Calculated properties

r²SCAN predicts that La<sub>2</sub>O<sub>2</sub>Se in P-3m1, #164 has an ω<sub>max</sub> of 525 cm^-1, a highest LO phonon frequency at Γ of 524 cm^-1, a mean phonon frequency of 215 cm^-1, a Debye temperature from the mean lattice vibrational frequency of 413 K, a max. phononic bandgap width of 0 cm^-1 and an E<sub>ZPE</sub> of 40.0 meV per atom.